Simulation summary

- Ga2Al2N3P (space group No. 156): rMS-RPBEl energy of formation -0.60 eV/atom
- In2TeSe2 (space group I41md), electrons: r2SCAN+SOC highest power factor over relaxation time (300 K) 6.2 ×10¹⁰ W/(m K² s), highest power factor over relaxation time (600 K) 18 ×10¹⁰ W/(m K² s), highest power factor over relaxation time (900 K) 26 ×10¹⁰ W/(m K² s)
- Sr3MgPdO6 (space group No. 167), conduction-band electrons: r2SCAN+SOC (remark: The electrons are so heavy that they may hop rather than move in bands, which the calculation assumes) Seebeck coefficient at 600 K (doping 1e+18 per cm³) -873 μV/K, Seebeck coefficient at 600 K (doping 1e+19 per cm³) -674 μV/K, Seebeck coefficient at 600 K (doping 1e+20 per cm³) -476 μV/K, Seebeck coefficient at 600 K (doping 1e+21 per cm³) -276 μV/K
- HoPd2Si (space group No. 62): r2SCAN energy of formation -1.03 eV/atom
- CoV3Sb2(PO4)6 (space group No. 1): HSE06 theoretical band gap 1.49 eV
- SrW2O6 (space group No. 12): r2SCAN+U volume 14.4 Å³/atom
- Li4In3RhO8 (space group No. 166): r2SCAN hole mass (in the ab plane) 10 m_e, hole mass (along c) 15 m_e
- FeTa2S6 (space group No. 8), at 300 K: r2SCAN+rVV10 cubic forces at classical thermal displacements percent of harmonic 14, four phonon percent of heat carrying phonons scattering 2, tunnelling percent of conductivity 0.00
- MnRhZn6 (space group No. 225): r2SCAN shear modulus 52.1 GPa, Young's modulus 137 GPa, Poisson ratio 0.31, density 8.41 g/cm³, hydrostatic bulk modulus 123 GPa, universal anisotropy index 1.0
- C12H12Br2CuN2O3 (space group P-1): r2SCAN+rVV10 electrons per atom (filled shells, N 2p) 3.4, band centre from the valence band top (filled shells, N 2p) -5.54 eV, electrons per atom (filled shells, H 1s) 0.6, band centre from the valence band top (filled shells, H 1s) -6.38 eV, electrons per atom (filled shells, Cu 3d) 9.2, band centre from the valence band top (filled shells, Cu 3d) -2.46 eV
- amorphous As40S35Te25: r2SCAN+rVV10 (remark: a learned potential made the glass) density 4.169 g/cm³, Young's modulus 16.624 GPa, mean coordination 2.416, mean bond length 2.439 Å, formation energy 0.010 eV/atom
- RbLuO2 (space group No. 166), H interstitial (H_{i}), in the growth that favours it most: r2SCAN with HSE06 band edges formation energy with Fermi level at valence band top (charge +1) -1.17 eV, formation energy with Fermi level at valence band top (charge -1) 5.74 eV
- BaAlGeH (space group No. 156), +1% uniaxial strain along [0001]: PBEsol mean transverse strain -0.159 %
- MgPd5 (space group Cmmm), at 4.5 GPa: vdW-DF-cx density of states within about 0.2 eV of the Fermi level 0.991 states/eV per atom
- C2H6P10S2 (space group No. 2): rVV10 volume 15.6 Å³/atom
- Na2AgPaCl8 (space group No. 10): r2SCAN+SOC valence spin splitting 0.00 meV, valence spin splitting coefficient α 0.00 eV Å, conduction spin splitting 0.00 meV, conduction spin splitting coefficient α 0.00 eV Å
- BaLaCuTe3 (space group No. 62), at 300 K: r2SCAN+rVV10 cubic forces at classical thermal displacements percent of harmonic 22, four phonon percent of heat carrying phonons scattering 11, tunnelling percent of conductivity 15
- LuSc3S4F4 (space group I4mm): PBEsol bulk modulus 126 GPa
- Ag2SnF6 (space group No. 14): r2SCAN energy above hull 23 meV/atom, cohesive energy 3.63 eV/atom, density 5.00 g/cm³, formation energy with spin-orbit coupling -2.039 eV/atom
- Zr3RhGa5 (space group No. 189), (10-10) facet, 5.7 Å film: PBEsol surface energy 1.79 J/m2
- Ta2VC2 (space group R-3m): r2SCAN resistivity times mean free path along worst axis 13.3 ×10⁻¹⁶ Ω m²
- Ca2HfS4 (space group No. 55): r2SCAN electron density of states mass 0.98 m_e, effective density of conduction states at 300 K 2.5e+19 per cm³, distance to the next conduction band 0.00 eV, hole mass 0.99 m_e, hole density of states mass 1.0 m_e, effective density of valence states at 300 K 2.5e+19 per cm³
- orthorhombic lead(II) oxide (100)/orthorhombic perovskite gadolinium orthogallate (110) interface: r2SCAN+rVV10 work of separation 0.46 J/m², shortest distance across 2.23 Å, interface dipole -0.79 eV
- LiVIrAl (space group F-43m): LDA theoretical band gap 0.00 eV
- ZrTiSi (space group No. 139): r2SCAN shear modulus 78.9 GPa, Young's modulus 198 GPa, Poisson ratio 0.25, density 5.22 g/cm³, hydrostatic bulk modulus 134 GPa, universal anisotropy index 1.9
- Ra2YCr3O8 (space group P4/mmm): r2SCAN+U absorption of a small sphere in water (400 to 700 nm) 5.9 μm²/μm³, absorption of a small sphere in water (700 to 1350 nm) 2.0 μm²/μm³
- Ti2LiAl3 (space group No. 65): MS-B86bl density of states within about 0.2 eV of the Fermi level 0.457 states/eV per atom
- lanthanum disilicate (space group No. 1), La-site Zr (Zr_{La}), site 1a at 0.31 0.0 0.49: HSE06 transition level above valence band (+1/0) 4.93 eV, transition level below conduction band (+1/0) 1.23 eV, transition level above valence band (0/-1) 5.88 eV, transition level below conduction band (0/-1) 0.28 eV
- C5H13KN2O9P2 (space group No. 2): r2SCAN+rVV10 elastic constant (C24) 4.4 GPa, elastic constant (C25) -0.4 GPa, elastic constant (C26) 2.8 GPa, elastic constant (C34) -11.5 GPa, elastic constant (C35) -3.1 GPa, elastic constant (C36) -2.6 GPa
- La2SnTe (space group R-3m): r2SCAN+rVV10 electrons per atom (filled shells, La 5d) 2.0, band centre from the Fermi level (filled shells, La 5d) -1.94 eV, electrons per atom (filled shells, La 4f) 0.1, band centre from the Fermi level (filled shells, La 4f) -1.31 eV, electrons per atom (filled shells, Sn 5s) 1.4, band centre from the Fermi level (filled shells, Sn 5s) -6.38 eV
- LiDyGe (space group P-62m), holes: r2SCAN+SOC (remark: The undoped crystal's own electrons and holes change the coefficient by 10 μV/K or more up to 10²⁰ per cm³ at 300 K, up to 10²⁰ at 600 K and up to 10²¹ at 900 K, and the second set's often at heavier doping and lower temperature too. Those values, of which some even have their sign reversed, hang on the overlap, and on giving electrons and holes the same relaxation time. r2SCAN can close a real gap. In the DFT code and without spin-orbit coupling, HSE06 gives these bands no gap) Seebeck coefficient at 300 K (doping 1e+18 per cm³) -41 μV/K, Seebeck coefficient at 300 K (doping 1e+19 per cm³) -36 μV/K, Seebeck coefficient at 300 K (doping 1e+20 per cm³) 33 μV/K, Seebeck coefficient at 300 K (doping 1e+21 per cm³) 30 μV/K
- BaY2Te4 (space group No. 63), at 300 K: r2SCAN+rVV10 frequency below which heat is carried (50%) 42 cm-1, frequency below which heat is carried (90%) 114 cm-1